Ga4S7Sn [#7]
functional: r²SCAN
position of the strongest Raman peak: 267 cm⁻¹
percentage of the total Raman spectral area in the strongest line: 24
absolute Raman scattering efficiency of the strongest line: 790 ×10⁻⁹ per cm per sr
sum of the scattering efficiencies of all Raman lines: 3300 ×10⁻⁹ per cm per sr
mean optical dielectric constant: 5.55

AlSe [#187]
functional: r²SCAN+rVV10
Al-projected mean phonon frequency: 291 cm⁻¹
Se-projected mean phonon frequency: 144 cm⁻¹

Ag2AlGaSr [#129]
functional: r²SCAN
absolute value of the nuclear quadrupole coupling constant of gallium: 18.5 MHz
highest nuclear quadrupole resonance frequency of gallium: 9.27 MHz
EFG Vzz (Al): 0.03 ×10²¹ V/m²

ScAlIrO6 [P-31c]
functional: r²SCAN
EFG Vzz (Sc): -0.91 ×10²¹ V/m²
Sc-site field-gradient asymmetry parameter: 0.12
absolute value of the nuclear quadrupole coupling constant of scandium: 4.86 MHz
highest nuclear quadrupole resonance frequency of scandium: 1.04 MHz
EFG Vzz (Al): 0.35 ×10²¹ V/m²
Al-site field-gradient asymmetry parameter: 0.29

B1 AsGd, on the r2SCAN+rVV10 structure
functional: PBEsol-1/2
calculated band-gap energy: 0.82 eV

AlAsGaP [#160]
functional: r²SCAN+rVV10
G-modulus: 50 GPa
Young's modulus: 124 GPa

Am2CsLiO4 [#63]
functional: r²SCAN
net magnetic moment μ: 1.50 μB/atom

MgPd4Ti2Zn [#166]
functional: r²SCAN
absolute value of the nuclear quadrupole coupling constant of titanium: 1.49 MHz
highest nuclear quadrupole resonance frequency of titanium: 0.319 MHz
EFG Vzz (Zn): -0.17 ×10²¹ V/m²
Zn-site field-gradient asymmetry parameter: 0.00
absolute value of the nuclear quadrupole coupling constant of zinc: 0.497 MHz
highest nuclear quadrupole resonance frequency of zinc: 0.149 MHz

MgO4Zn3 [#31]
functional: HSE06
electron complexity factor (HSE06): 1
smallest principal electron effective mass (HSE06): 0.29 mₑ
me* (HSE06, heaviest direction): 0.30 mₑ
assured electron complexity factor (HSE06): 1
assured m*_DOS,e (HSE06): 0.29 mₑ
smallest vertical energy difference, up to 5 eV, between the electron band and the next band near the conduction band edge in HSE06: 4.33 eV

S2Sc2Te [#71], (001) face, outermost layer a half-occupied layer of Te, subsurface Sc, from the bulk band edges
functional: HSE06
E_vac − E_VBM: 6.56 eV

BaLa2RuY [#123]
functional: r²SCAN
5p orbital population per Ba atom (occupied states): 5.9
barium 5p band centre (filled states only, Fermi level at zero): -14.34 eV
5d orbital population per La atom (occupied states): 2.4
lanthanum 5d band centre (filled states only, Fermi level at zero): -1.52 eV
4f orbital population per La atom (occupied states): 0.2
lanthanum 4f band centre (filled states only, Fermi level at zero): -1.49 eV

MoO2Sn [#12], (001) face, outermost layer a half-occupied layer of Sn, subsurface O
functional: r²SCAN+rVV10
mean tensile surface stress (τ11 + τ22)/2: 6.6 N/m

Au3P11 [#8], electrons
functional: r²SCAN+SOC
remark: The undoped crystal's own electrons and holes change the coefficient by 10 μV/K or more up to 10¹⁸ per cm³ at 600 K and up to 10¹⁹ at 900 K, and the second set's often at heavier doping and lower temperature too. Those values hang on the gap, and on giving electrons and holes the same relaxation time. r2SCAN usually makes a gap too narrow. HSE06 gives these bands a gap of 1.06 eV
Seebeck coefficient at 600 K and a carrier concentration of 1e+18 cm⁻³: -622 μV K⁻¹
Seebeck coefficient at 600 K and a carrier concentration of 1e+19 cm⁻³: -441 μV K⁻¹
Seebeck coefficient at 600 K and a carrier concentration of 1e+20 cm⁻³: -250 μV K⁻¹
Seebeck coefficient at 600 K and a carrier concentration of 1e+21 cm⁻³: -84 μV K⁻¹

PtZnAu2 [I4/mmm]
functional: r²SCAN
calculated band-gap energy: 0.00 eV

FeIr6Ru [#123]
functional: r²SCAN
G-modulus: 208 GPa
Young's modulus: 518 GPa
Poisson ratio (ν): 0.24
ρ: 19.5 g/cm³
bulk modulus −V(∂P/∂V): 335 GPa
universal anisotropy factor AU: 0.25

Al2Cu3GaS6 [#12]
functional: PET-OMAD-S (machine-learned potential)
atomic volume: 18.4 Å^3/atom

Ba3ZnSb2O9 [P-3m1], at 600 K
functional: r²SCAN
κ_lat: 2.1 W/(m K)
kL (no isotope scattering): 2.1 W/(m K)
lattice thermal conductivity of a polycrystal with 100 nm grains: 1.8 W/(m K)
phonon thermal diffusivity: 0.75 mm²/s
volumetric heat capacity at constant volume: 2.86 MJ/(m³ K)
mode-heat-capacity-weighted average anharmonic linewidth as a percentage of frequency: 5.7

BaFeO6Se [#149]
functional: HSE06
calculated band-gap energy: 3.04 eV

K3S4Sb [#217]
functional: r²SCAN+rVV10
splitting of the top two valence bands: 0.00 eV

ZrTiO4 [C2], +1.5% biaxial strain in the (001) plane
functional: G0W0+BSE
binding energy of the first direct exciton: 0.783 eV
optical gap (lowest bright exciton): 4.121 eV
RI at 589 nm (incl. excitons): 2.268
experiment: ZrTiO4 (Pbcn): refractive index = 2.2 (film, at 500 nm)

Ga0.75In0.25TaO4 [#13], random alloy
functional: HSE06
calculated fundamental gap including spin–orbit effects: 5.22 eV
calculated minimum direct band gap: 5.47 eV
calculated bowing parameter b of the energy gap: 0.15 eV

Hf11NiO24 [#1]
functional: r²SCAN
G-modulus: 98 GPa
Young's modulus: 256 GPa

PaPdCu4 [F-43m]
functional: r²SCAN
6d orbital population per Pa atom (occupied states): 3.8
protactinium 6d band centre (filled states only, Fermi level at zero): -3.14 eV
5f orbital population per Pa atom (occupied states): 1.6
protactinium 5f band centre (filled states only, Fermi level at zero): -1.73 eV
4d orbital population per Pd atom (occupied states): 9.2
palladium 4d band centre (filled states only, Fermi level at zero): -3.24 eV

AgAlCa2 [#123]
functional: r²SCAN
bare plasma frequency ωpl: 5.67 eV
root-mean-square Fermi velocity: 7.20 ×10⁵ m/s
resistivity–mean free path product (ρλ): 11.7 ×10⁻¹⁶ Ω m²
ħω_p,min: 5.30 eV
maximum plasma energy ħω_p: 5.84 eV
product of bulk resistivity and mean free path (ρ0λ) along the optimal axis: 11.4 ×10⁻¹⁶ Ω m²